First-principles data

1. Na2Mo3Te3O16 in C2: HSE06+D3 unit-cell volume (48 atoms) 647.0 Å³
2. Pb4SSe3 in P4/mmm: GGA-PBE unit-cell volume 233.8 Å³, number of formula units Z 1
3. TlLu2AsS2 in P-3m1: rev-vdW-DF2 unit-cell volume 145.2 Å³, number of atoms in the cell 6
4. Nb2S3Se in P-6m2: PBE+D3(BJ) unit-cell volume 231.3 Å³, number of atoms in the cell 12